Simulation summary

Within r2SCAN+rVV10, a film of Sn(110) [I4_1/amd] on LuPd(111) [Pm-3m] is found to have a work per unit area to separate the interface into two free surfaces of 2.33 J/m^2, a shortest film–substrate distance of 2.68 Å and a V_CPD of 0.620 eV.
Within r2SCAN meta-GGA, GeSe2 (space group Fdd2) is found to have an index of refraction for a-polarized light of 2.524, a refractive index for polarisation parallel to the b-axis of 2.539 and a refractive index for polarisation parallel to the c-axis of 2.346. When GeSe2 (phase not stated) is measured, the refractive index is 2.65 (at 589 nm, least principal value) and the refractive index is 2.83 (at 589 nm, middle principal value).
Within r2SCAN meta-GGA, Ti2Pt4Cu3 (space group C2/m) is found to have a reflectivity (450 nm) of 56 %, a reflectivity (550 nm) of 56 %, a reflectivity (633 nm) of 58 % and a reflectivity (650 nm) of 58 %.
Within HSE06 hybrid DFT, Eu2PtCuAl4 (space group Amm2) is found to have a calculated band-gap energy of 0.00 eV.